{"compound": "LaSbFe2O6", "space_group": "R32", "method": "PBEsol", "remark": "another spin order may be lower", "magnetic moment per formula unit [μB]": 5.98}